L12 LaSn3 (Pm-3m); PBE; unit cell volume (Z = 1) 111.3 Å³
UAuC2 (No. 129); r2SCAN (remark: doubtful); volume of the unit cell 126.6 Å³; number of atoms in the cell 8
Np2Ni3Si (No. 194); r2SCAN; unit cell volume 182.0 Å³; number of atoms in the cell 12
Rb4HfO4 (I-42m); SevenNet-0+D3(BJ) (machine-learned potential); conventional cell volume 523.3 Å³; number of atoms in the cell 18
Cs2MnI4 (No. 11); r2SCAN+U+rVV10; cell volume 650.0 Å³; number of formula units Z 2
HfTiVSi2Ge (Pmmn); r2SCAN; cell volume V 183.3 Å³; number of formula units Z 2
RbK2YbV2O8 (No. 164); r2SCAN; conventional cell volume 228.9 Å³; number of formula units Z 1
D022 TaPd3 (No. 139); PET-OMATPES (a learned potential that was trained on r2SCAN), at its own relaxed structure and not DFT's; unit cell volume (Z = 2) 121.9 Å³; volume per atom 15.24 Å³
YLu3O6 (R3); MACE-MPA-0+D3(BJ) (machine-learned potential); unit-cell volume (hexagonal axes, Z = 3) 409.4 Å³; volume per atom 13.65 Å³
SrHfZn2 (No. 123); PBE; volume of the unit cell 89.93 Å³; number of formula units Z 1
CdCaPCl (No. 187); PBE+D4; conventional cell volume (Z = 1) 108.2 Å³
MnFeCo6Pt2Ni6 (No. 121); PBEsol; unit cell volume (32 atoms) 358.1 Å³; volume per atom 11.19 Å³